First-principles data

| formula | method | σ_abs/V for a small spherical nanoparticle in water at λ = 400–700 nm [μm²/μm³] | σ_abs/V for a small spherical nanoparticle in water at λ = 700–1350 nm [μm²/μm³] |
|---|---|---|---|
| antiperovskite Co3SnC | DFT (r2SCAN) | 14 | 5.4 |